## (11-20) Cd2Zn2Se3Te surface (R3m, no. 160), 6.3-Å-thick slab
r²SCAN results
surface IP: 5.74 eV

## K2MoO2S2 (C2/c), (001) surface, 12.3 Å film
HSE06 results
surface IP: 6.47 eV

## (100) MnW2Se2S4 surface (Pc, no. 7), top layer S, then W, S and S, from the bulk band edges
r²SCAN+rVV10 results
surface IP: 4.89 eV

## C6H18N2O6S2Zn (C2/c), (110) surface, ending in H over C, O (out of HO), H (out of HO), Zn and S, from the bulk band edges
HSE06 results
surface IP: 7.03 eV

## (110) Hg2BeTe3 surface (Cmc2_1, no. 36), top layer HgBeTe, then Te, from the bulk band edges
HSE06 results
surface IP: 5.33 eV

## InGa4P2Sb3 (R3m), (11-20) surface, 4.2 Å film
HSE06 results
surface IP: 5.49 eV

## (110) zincblende BeSe surface, top layer BeSe, then BeSe, from the bulk band edges
r²SCAN results
surface IP: 6.18 eV

## (001) Ge(SeO3)2 surface (P2_1/c, no. 14), top layer O, then Se, from the bulk band edges
HSE06 results
surface IP: 8.08 eV

## (102) ErAsTe surface (Pnma, no. 62), top layer As, then Te, Te, As and Er, from the bulk band edges
r²SCAN results
remark: 4f levels left out
surface IP: 5.10 eV

## (210) ordered Ga0.75Al0.25P surface (P-43m, no. 215), top layer a half-occupied layer of GaAl, then 2 P, from the bulk band edges
HSE06 results
surface IP: 5.72 eV

## (100) Rb2Cr2O7 surface (C2/c, no. 15), NSP calculation
r²SCAN results
surface IP: 7.19 eV

## (100) pre-perovskite PbTiO3 surface, top layer Pb (out of PbO), then O, O, O (out of PbO) and PbTi, from the bulk band edges
HSE06 results
surface IP: 5.60 eV
experimental value: PbTiO3 (P4mm): surface ionisation energy = 6.9 eV (valence band maximum relative to vacuum)

## (001) tetragonal SrZrO3 surface, top layer SrO, then ZrO2, from the bulk band edges
r²SCAN results
surface IP: 4.41 eV

## (110) Ag3PO4 surface (I-42m, no. 121), top layer a half-occupied layer of Ag, then O, from the bulk band edges
HSE06 results
surface IP: 7.23 eV

## HfSeTe (F-43m), (110) surface, 11.0 Å film
MS2 results
surface IP: 5.25 eV

## (11-20) MgPb2S2Se surface (P3m1, no. 156), 8.1-Å-thick slab
WC results
surface IP: 4.99 eV